{"formula": "SrZnGa3", "sg": "I-4m2, tetragonal", "xc": "r2SCAN meta-GGA", "formation energy from the elements [eV atom⁻¹]": -0.46}
{"formula": "Cu2GeTeSe2", "sg": "Imm2", "xc": "r2SCAN meta-GGA", "formation energy from the elements [eV atom⁻¹]": -0.24}
{"formula": "Mo2GaC", "sg": "C2/m", "xc": "RPA@PBEsol", "remark": "doubtful: it includes the strain energy of another functional's geometry", "formation energy from the elements [eV atom⁻¹]": -0.08}
{"formula": "CoTe2", "sg": "Pnma", "xc": "r2SCAN meta-GGA", "formation energy from the elements [eV atom⁻¹]": -0.13, "observed": "CoTe2 (Pnnm): formation enthalpy = -19.5 kcal/mol, or -0.282 eV/atom (measured at 603-723 K, corrected to 298 K with estimated heat capacity change, emf cell)"}
{"formula": "hexagonal yttrium orthoaluminate", "xc": "revPBE", "formation energy from the elements [eV atom⁻¹]": -3.06, "observed": "YAlO3 (perovskite, Pnma): formation enthalpy = -1813.4 kJ/mol (298 K)"}
{"formula": "Ca3CrO4", "sg": "Pmmm, orthorhombic", "xc": "HSE06 hybrid DFT", "formation energy from the elements [eV atom⁻¹]": -2.71}
{"formula": "Rb2HfCl4Br2", "sg": "I4/mmm, tetragonal", "xc": "HSE06 hybrid DFT", "remark": "doubtful: it includes the strain energy of another functional's geometry", "formation energy from the elements [eV atom⁻¹]": -2.04}
{"formula": "Y6NiGe2", "sg": "P-62m", "xc": "r2SCAN meta-GGA", "formation energy from the elements [eV atom⁻¹]": -0.57}
{"formula": "Sr3Pd2", "sg": "R-3, rhombohedral", "xc": "r2SCAN meta-GGA", "formation energy from the elements [eV atom⁻¹]": -0.54}
{"formula": "LaGeO2(PO4)", "sg": "P21", "xc": "r2SCAN+rVV10", "formation energy from the elements [eV atom⁻¹]": -2.69}
{"formula": "K3Ag2AuF6", "sg": "C2/m, monoclinic", "xc": "PET-MAD-S 1.6 (machine-learned potential)", "formation energy from the elements [eV atom⁻¹]": -1.99}
{"formula": "TiZrC", "sg": "P3m1, trigonal", "xc": "r2SCAN meta-GGA", "formation energy from the elements [eV atom⁻¹]": -0.69}
{"formula": "Na2Rh2US6", "sg": "C2/m, monoclinic", "xc": "r2SCAN meta-GGA", "formation energy from the elements [eV atom⁻¹]": -1.19}
{"formula": "NbRuMo6", "sg": "P4/mmm, tetragonal", "xc": "HSE06 hybrid DFT", "remark": "doubtful: it includes the strain energy of another functional's geometry", "formation energy from the elements [eV atom⁻¹]": 0.04}
{"formula": "In4Bi3PS4", "sg": "Cm, monoclinic", "xc": "PET-OMAD-S (machine-learned potential)", "formation energy from the elements [eV atom⁻¹]": -0.30}
{"formula": "FeNiRuAl", "sg": "F-43m, cubic", "xc": "r2SCAN meta-GGA", "formation energy from the elements [eV atom⁻¹]": -0.41}
{"formula": "La3Au2Sn2", "sg": "C2/m, monoclinic", "xc": "r2SCAN meta-GGA", "formation energy from the elements [eV atom⁻¹]": -0.92}
{"formula": "ordered Ga0.5Al1.5O3", "sg": "P2_1, monoclinic", "xc": "r2SCAN meta-GGA", "formation energy from the elements [eV atom⁻¹]": -2.90}
{"formula": "Tl4SiGe3P4", "sg": "Cm, monoclinic", "xc": "r2SCAN meta-GGA", "formation energy from the elements [eV atom⁻¹]": 0.14}
{"formula": "Cs2PbPoSe", "sg": "P21/m", "xc": "r2SCAN+rVV10", "formation energy from the elements [eV atom⁻¹]": -0.96}
{"formula": "WMn3Pd12", "sg": "P4/mmm, tetragonal", "xc": "r2SCAN meta-GGA", "formation energy from the elements [eV atom⁻¹]": -0.29}
{"formula": "CaTi2O5", "sg": "C2, monoclinic", "xc": "r2SCAN meta-GGA", "formation energy from the elements [eV atom⁻¹]": -3.37}
{"formula": "Mo10Re3Al", "sg": "P4/mmm, tetragonal", "xc": "r2SCAN meta-GGA", "formation energy from the elements [eV atom⁻¹]": -0.04}
{"formula": "Li2LaCu3Ru2O12", "sg": "Pn-3, cubic", "xc": "r2SCAN+U", "formation energy from the elements [eV atom⁻¹]": -1.52}